First-principles data

Crystal & Symmetry & Case & Theory & Remark & net magnetization [μB/atom] \\
\hline
Ca4 O5 Sn1 & No. 10 & - & r2SCAN & - & 0.00 \\
Co5 Pt1 & No. 65 & - & r2SCAN & - & 1.65 \\
Fe2 Ni6 Pt1 & No. 12 & - & PBEsol & - & 1.06 \\
Cd2 Co1 & No. 70 & - & PBEsol & - & 0.36 \\
Cd1 O8 Sn2 Te1 & No. 12 & - & r2SCAN & - & 0.00 \\
C1 Mn1 Y2 Zn1 & No. 123 & - & HSEsol & - & 0.68 \\
Ge30 K1 Mo1 Se24 Te8 & No. 8 & - & r²SCAN+rVV10 & the magnetic order is undecided & 0.05 \\
Mn1 Mo1 O6 Ta1 & No. 102 & - & r²SCAN+U & - & 0.00 \\
Co2 Pt1 Ti1 & No. 123 & - & r2SCAN & - & 0.46 \\
Gd1 In1 Ir1 & No. 189 & - & r2SCAN & - & 0.00 \\
Al2 Ga1 Hf1 & No. 139 & - & r2SCAN & - & 0.00 \\
As1 Ni2 Sb1 & No. 187 & - & r2SCAN & - & 0.00 \\
CeEu3O6 & R-3 & - & r2SCAN & - & 1.90 \\
LiMnI4 & P2/m & - & r²SCAN+rVV10 & - & 0.67 \\
Ti7Ge & P-6m2 & - & r2SCAN & - & 0.00 \\
VHf3S4Te4 & P3m1 & +2.4% shear strain between [11-20] and [0001] & HSE06 & - & 0.14 \\
In3 Ti4 & No. 191 & - & r2SCAN & - & 0.00 \\
F2 O4 V3 & No. 1 & - & r²SCAN+U & - & 0.56 \\
Hg8Cd7PdO16 & C2/m & - & HSE06 & - & 0.00 \\
Y2Co3ZnGe4 & P-4m2 & - & r2SCAN & - & 0.00 \\
Mn2 Pd3 Pt3 & No. 47 & - & r2SCAN & - & 0.00 \\
LiCoBO3 & P-1 & - & r²SCAN+U & - & 0.00 \\
Al1 C2 N1 & No. 166 & - & r2SCAN & - & 0.00 \\
Ba3 Ir1 O5 & No. 100 & - & r2SCAN & - & 0.11 \\